DFT results

| formula | symmetry | case | method | remark | electronic part of the relative permittivity after widening the bandgap to that of HSE06 | total (electronic + ionic) dielectric constant with the gap shifted to that of HSE06 |
|---|---|---|---|---|---|---|
| holmium orthoaluminate perovskite | - | - | PBEsol, with the gap widened to HSE06's | 4f levels left out | 3.7 | 18.4 |
| CdKPrS4Zn | No. 156 | carriers: electrons | PBEsol, with the gap widened to HSE06's | 4f levels left out | 4.9 | 12.6 |